| Compound | Symmetry | Method | Result |
|---|---|---|---|
| WGeSiO6 | P2, No. 3 | rev-vdW-DF2 | unit cell volume 151.9 Å³; number of atoms in the cell 9 |
| L12 CuNi3 | - | r²SCAN | unit cell volume (4 atoms) 42.76 Å³ |